Calculations on Ba3ScBi3 (Cmce) with r²SCAN+rVV10 yield a net magnetic moment of 0.00 μB/formula unit.
Calculations on Cs2InAlH6 (Fm-3m) with r2SCAN meta-GGA yield a net magnetic moment of 0.00 μB/formula unit.